AgAsOF4 (P2_1/c) by r²SCAN => mean Bader basin volume (Ag) 19.3 Å³, mean Bader basin volume (As) 5.4 Å³, mean Bader basin volume (O) 13.1 Å³, mean Bader basin volume (F) 13.4 Å³
BiSb3Te6 (Cm), Te vacancy, site 2a at 0.77 0 0.59 by r²SCAN+rVV10 with HSE06 band edges (remark: further charges may be stable) => zero phonon line (electron capture at charge +1) 0.26 eV, relaxation energy (electron capture at charge +1) 0.18 eV, mean phonon energy (electron capture at charge +1) 11 meV, lower bound on the Huang Rhys factor (electron capture at charge +1) 16.6, classical barrier to nonradiative capture (electron capture at charge +1) 0.01 eV
BiLa2N (P4/nmm) by r²SCAN+rVV10 => energy of formation -1.52 eV per atom
I41/a BaWO4(001) on I41/amd In2S3(001) by r²SCAN+rVV10 => work of separation 0.665 J/m², shortest distance across 2.29 Å, interface dipole -0.911 eV
Ga2SiSe (Pna21) by r²SCAN+rVV10 => energy of formation -0.28 eV per atom
Cu2LaSb2 (Cmcm) by r²SCAN => states at the Fermi level 0.25 per eV per atom
Sn2Rh2Hf (Pmmn) by r²SCAN => states at the Fermi level 0.41 per eV per atom
Ni2CrMo (I4/mmm) by r²SCAN => resistivity times mean free path along worst axis 15.4 ×10⁻¹⁶ Ω m²
MnMoP (P2_1/m) by r²SCAN => volume 12.7 Å³ per atom
AcOsSi2 (P21/m) by r²SCAN => calculated band gap 0.00 eV
NiRu5W2 (Amm2) by HSEsol+SOC => density of states within about 0.2 eV of the Fermi level 0.407 states/eV per atom
molybdenum triiodide (P6_3/mcm), at 600 K by r²SCAN+U+rVV10 => median free path (heat carriers) 9.1 nm, median speed (heat carriers) 1.8 km/s, median lifetime (heat carriers) 5.4 ps